Calculated properties

LaRuSn [P4/nmm, No. 129] was studied in PBEsol, where its formation energy equals -0.53 eV/atom. Within r²SCAN with spin–orbit coupling, C$_{10}$H$_{22}$MnN$_{4}$O$_{16}$P$_{4}$ [P-1, No. 2] is found to have a spin-only magnetisation of 0.11 T. Within r2SCAN, BaCaMgAl [F-43m, No. 216] is found to have a V/N of 33.0 Å³ per atom. A barium self-interstitial (Ba$_\text{i}$) in barium tetragermanate-type BaSi$_{4}$O$_{9}$ [P321, No. 150] was studied in r²SCAN with HSE06 band edges (remark: further charges may be stable), where its no-phonon line energy for hole trapping by the defect in charge state +1 equals 4.73 eV, its reorganisation energy λ for hole capture by a centre of charge +1 equals 0.42 eV, its average phonon energy ⟨ħω⟩ for hole trapping at a defect of charge +1 equals 83 meV, its HR factor S, lower limit (h⁺ capture, charge state +1) equals 5.0, its classical activation barrier to radiationless hole capture at a centre of charge +1 equals 11.17 eV and its peak emission energy E$_{em}$ for hole capture at charge +1 (if radiative) equals 4.31 eV. Within PBEsol, Ta$_{3}$NbC$_{2}$N$_{2}$ [Pmm2, No. 25] is found to have a bulk elastic modulus of 327 GPa. Ba$_{2}$FeNbO$_{6}$ [P6$_{3}$/mmc, No. 194] was studied in r²SCAN+U shifted to the HSE06 gap, where its n$_{∞}$ equals 2.18, its ion-clamped dielectric constant equals 4.74, its refractive index at 589 nm equals 2.25, its birefringence Δn at long wavelengths equals 0.020, its birefringence Δn at 589 nm equals 0.029 and its constringence equals 20. Cs$_{2}$YScSe$_{4}$ [P-3m1, No. 164] was studied in r²SCAN+rVV10, where its main component V$_{zz}$ of the EFG tensor at Cs equals -16.9 ×10²¹ V/m², its cesium electric field gradient (EFG) asymmetry parameter equals 0.00, its Cs quadrupolar coupling constant C$_{Q}$ (absolute value) equals 1.40 MHz, its highest ν$_{NQR}$(Cs) equals 0.301 MHz, its main component V$_{zz}$ of the EFG tensor at Y equals 0.51 ×10²¹ V/m² and its yttrium electric field gradient (EFG) asymmetry parameter equals 0.00. Within HSE06, In on Hf's site next to Sr on Hf's site in monoclinic HfO2 [P21/c] (remark: the host may rearrange around In_Hf–Sr_Hf(-1)) is found to have a charge-state transition level (−/3−) referenced to the VBM of 1.69 eV and a charge-state transition level (−/3−) under the CBM of 4.00 eV. Within r2SCAN, Ni$_{4}$BP [P4/mmm, No. 123] is found to have an optical dielectric constant (real part, 633 nm) of -4.7 and an ε$_{2}$ at 633 nm of 16. Pd$_{3}$Zn$_{7}$ [C2/m, No. 12] was studied in r2SCAN (remark: metallic, and in good metals electrons carry most of the heat), where its B/G equals 3.58, its speed of longitudinal sound waves equals 4.45 km/s, its shear sound velocity equals 2.01 km/s, its average elastic wave velocity v$_{m}$ equals 2.27 km/s, its characteristic Debye temperature Θ equals 280 K and its κ$_{L}$,min equals 0.81 W m-1 K-1. Within PBEsol, Bi substituting for Te (site 1 of 5) in MgCd2ZnTe4 [C2] (1 in 16) (remark: doubtful: it relaxed to a cell whose proportions differ from the given one's by over 8%) is found to have a substitutional energy of 2.06 eV. Within RPBE, hcp Cd is found to have a bulk elastic modulus of 31 GPa. Measurements on it find a bulk modulus of 45 GPa. Within r²SCAN with spin–orbit coupling, valence-band holes in IrGa$_{2}$ [Cmcm, No. 63] (remark: The undoped crystal's own electrons and holes change the coefficient by 10 μV/K or more up to 10²¹ per cm³ at 300 K, up to 10²¹ at 600 K and up to 10²¹ at 900 K, and the second set's often at heavier doping and lower temperature too. Those values hang on the overlap, and on giving electrons and holes the same relaxation time. HSE06 gives these bands no gap) is found to have a Seebeck coefficient at room temperature and a carrier concentration of 1e+18 cm⁻³ of 1 uV/K, a Seebeck coefficient at room temperature and a carrier concentration of 1e+19 cm⁻³ of 1 uV/K, a Seebeck coefficient at room temperature and a carrier concentration of 1e+20 cm⁻³ of 1 uV/K and a Seebeck coefficient at room temperature and a carrier concentration of 1e+21 cm⁻³ of 0 uV/K. SrGeNb$_{2}$O$_{8}$ [C2/m, No. 12] was studied in PBEsol, where its lowest optical-branch frequency at the BZ center (negative for an imaginary mode) equals 62.83 cm^-1. Within MACE-MPA-0 (machine-learned potential), YSc$_{2}$S$_{3}$ [P-3m1, No. 164] is found to have a lowest optical-branch frequency at the BZ center (negative for an imaginary mode) of 108.5 cm^-1. Within r²SCAN+rVV10 with HSE06 band edges, chromium on the strontium site (Cr$_\text{Sr}$) in Sr$_{4}$Se$_{3}$S [P4/mmm, No. 123] (2h site at (0.5, 0.5, 0.25)) is found to have a no. of unpaired electrons for defect charge +1 of 3, a no. of unpaired electrons for defect charge 0 of 4 and a no. of unpaired electrons for defect charge -1 of 5.